r²SCAN gives ordered Cd₀.₂₅Zn₀.₇₅S (P4̄3m) a theoretical density of 4.33 g/cm³, an energy relative to competing phases of 18 meV/atom and a cohesive energy of 3.08 eV per atom.